Computed values

At the HSE06+D3 level, ZnBe3Te4 (space group Pmn21) shows a cell volume per atom of 22.7 A^3/atom.

According to DFT (r2SCAN), Hf3NbRu2 (space group P4/mmm) has a hafnium 5d occupation number per atom of 2.9, a mean energy of the filled hafnium 5d states measured from the Fermi level of -2.44 eV, a niobium 4d occupation number per atom of 4.4, a mean energy of the filled niobium 4d states measured from the Fermi level of -1.58 eV, a ruthenium 4d occupation number per atom of 7.4 and a mean energy of the filled ruthenium 4d states measured from the Fermi level of -2.70 eV.

According to r2SCAN+U, PbNi3(P2O7)2 (space group P21/c) has a cell volume per atom of 11.4 A^3/atom.

At the DFT (r2SCAN) level, orthorhombic LaCa2S3 (space group Immm, No. 71) shows a L* (CIELAB colour) of 34, a redness (a*) of 11, a b* of -4 and a chroma (C*_ab) of 12.

At the r2SCAN+rVV10 level, monoclinic OsNaH2Br8 (space group C2/m, No. 12) shows an energy above the convex hull of 8 meV atom⁻¹, an E_coh of 2.67 eV atom⁻¹, a mass per unit volume of 4.45 g/cm³ and a DFT+SOC formation energy of -0.487 eV atom⁻¹.

At the r2SCAN+rVV10 level, PdGe2Te4 (space group R-3m) shows a R at λ = 450 nm of 54 %, a R at λ = 550 nm of 50 %, a R at λ = 633 nm of 56 % and a R at λ = 650 nm of 57 %.

According to r2SCAN+rVV10, orthorhombic SnZrSe4 (space group Imm2, No. 44) has a first moment of the normalized zirconium partial phonon density of states of 167 1/cm, a first moment of the normalized tin partial phonon density of states of 96 1/cm and a first moment of the normalized selenium partial phonon density of states of 141 1/cm.

At the r2SCAN+rVV10 level, orthorhombic BaKI2Br (space group Cmcm, No. 63) shows an energy above the convex hull of 85 meV atom⁻¹, an E_coh of 3.52 eV atom⁻¹, a mass per unit volume of 3.92 g/cm³ and a DFT+SOC formation energy of -2.004 eV atom⁻¹.

At the hybrid DFT (HSE06) level, rhombohedral ReLa6O12 (space group R-3, No. 148) shows a computed E_g (direct) of 1.65 eV.

According to r2SCAN+U, tetragonal NiCuTeO6 (space group P42nm, No. 102) has a bulk modulus B of 188 GPa.

According to r2SCAN+rVV10, ruthenium aluminide (110) covered by Mo5Ge3 (110) has a work of interfacial separation of 3.91 J/m², a shortest nearest-neighbor distance across the interface of 2.31 Å and a contact potential difference of -0.381 eV.

According to rev-vdW-DF2, tetragonal OCl2 (space group I41/amd, No. 141) (P = 2 GPa) has a hole eff. mass (directional harmonic avg.) of 1.499 mₑ.

At the hybrid DFT (HSE06) level, F_O in calcium metagermanate perovskite (space group Pnma, No. 62) (Wyckoff position 4c at (0.49, 0.25, 0.57)) shows an E(+/0) - E_VBM of 3.86 eV and an E_CBM - E(+/0) of 0.02 eV.

At the MS1 level, rhombohedral ordered Ga0.6Al0.4P0.8As0.2 (space group R3m, No. 160) shows a cell volume per atom of 21.0 A^3/atom.

At the DFT (PBEsol) level, TbCuGe (space group P63mc) shows a bulk modulus B of 98 GPa.

According to DFT (r2SCAN), Ag and Ba on each other's sites in Ba2YAg5S6 (space group C2/m) (charge: 0) (remark: ends as another defect, in which an exchanged atom lies far from the site that it was given) has a formation energy of a close antisite pair of 1.55 eV.

At the hybrid DFT (HSE06) level, hexagonal Ta2S3 (space group P6322, No. 182) shows a computed VBM–CBM gap of 0.48 eV.

According to DFT (r2SCAN), cubic Ca6GeO8 (space group Fm-3m, No. 225) has an electron effective mass of 0.42 mₑ.

At the DFT (r2SCAN) level, rhombohedral AgCu7 (space group R-3m, No. 166) (remark: metallic, and in good metals electrons carry most of the heat) shows a ratio of bulk modulus to shear modulus of 3.03, a P-wave velocity V_P of 4.81 km s⁻¹, a speed of sound (transverse waves) of 2.30 km s⁻¹, a mean acoustic wave velocity of 2.59 km s⁻¹, a Debye temperature T_D of 334 K and a minimum lattice thermal conductivity of 0.98 W/(m K).

At the r2SCAN with spin–orbit coupling level, monoclinic magnesium sesquicarbide (space group C2/m, No. 12) shows an intrinsic electrical conductivity in the most conductive direction divided by the relaxation time at 900 K of 0.00016 ×10¹⁸ per Ω m s, an undoped electrical conductivity over relaxation time along the second principal axis at 900 K of 5.6e-05 ×10¹⁸ per Ω m s and a smallest eigenvalue of the σ/τ tensor at zero doping and 900 K of 5.6e-05 ×10¹⁸ per Ω m s.

At the DFT (r2SCAN) level, ScInS3 (space group I41/amd) shows a mass per unit volume of 3.63 g/cm³, a formation energy ΔE_cp relative to the most competing phases of 28 meV atom⁻¹ and an E_coh of 4.50 eV atom⁻¹.

According to DFT (r2SCAN), C_i–P_C in 4H-silicon carbide (remark: P_C–C_i(0) is lower with its parts further apart) has a pairing energy (energy cost of separating the pair) for P_C• + C_i′ -> (P_C–C_i)× of 0.51 eV.

According to DFT (r2SCAN), rhombohedral silver chromium disulfide (space group R3m, No. 160) has a G-modulus of 32.2 GPa, an elastic modulus (E) of 85.8 GPa, a transverse contraction ratio of 0.33, a mass per unit volume of 5.07 g/cm³, a bulk modulus of 82.9 GPa and a universal anisotropic index of 0.79.

According to DFT (r2SCAN), monoclinic ZrCu2Na2S4 (space group C2/m, No. 12) has an enthalpy of formation of -1.23 eV atom⁻¹.

According to r2SCAN with HSE06 band edges, Zn vacancy in ZnTiF6 (space group R-3) (in the growth that favours it most) has a defect formation energy ΔH_D,q (q = 0, E_F = E_V) of 4.26 eV, a defect formation energy ΔH_D,q (q = -1, E_F = E_V) of 5.03 eV and a defect formation energy ΔH_D,q (q = -2, E_F = E_V) of 7.31 eV.

According to r2SCAN+rVV10 with HSE06 band edges, Ni on Bi's site in rhombohedral BiI3 (space group R-3) (in equilibrium with the phases into which the crystal would decompose) has a defect formation energy ΔH_D,q (q = +1, E_F = E_V) of 1.63 eV, a defect formation energy ΔH_D,q (q = 0, E_F = E_V) of 2.01 eV, a defect formation energy ΔH_D,q (q = -1, E_F = E_V) of 2.66 eV, a defect formation energy ΔH_D,q (q = -2, E_F = E_V) of 5.27 eV and a defect formation energy ΔH_D,q (q = -3, E_F = E_V) of 8.12 eV.

According to DFT (r2SCAN), Rb2In4O7 (space group P-31m) has an In–O nearest-neighbor distance of 2.03 Å and a Rb–O nearest-neighbor distance of 3.06 Å.

According to DFT (r2SCAN), La3Ni2Pd2Ge4 (space group Immm) has a bare intraband plasma frequency ħω_p of 3.29 eV, a minimum unscreened plasma energy over polarizations of 2.45 eV, a first (lowest) plasmon energy of 13.21 eV, a solar absorptance α_s (opaque) of 48 %, a visible transmittance T_vis at a film thickness of 10 nm of 39 % and a hyperbolic bandwidth of 0.00 eV.

At the DFT (r2SCAN) level, cubic SnZr3O8 (space group P-43m, No. 215) shows a mean Zr on-site force constant of 302 N/m, a mean Sn on-site force constant of 440 N/m and a mean O on-site force constant of 223 N/m.

At the DFT (r2SCAN) level, rhombohedral Ga3Sr (space group R-3m, No. 166) shows a cell volume per atom of 23.5 A^3/atom.

At the DFT (r2SCAN) level, hexagonal Ni2LaSi (space group P63/mmc, No. 194) shows a resistivity–mean free path product along the worst axis of 35.4 ×10⁻¹⁶ Ω m².

At the r2SCAN with spin–orbit coupling level, mobile electrons in monoclinic Ca2Sr3Si2N6 (space group C2/c, No. 15) shows a max. power factor/τ (T = 300 K) of 2.7 ×10¹⁰ W/(m K² s).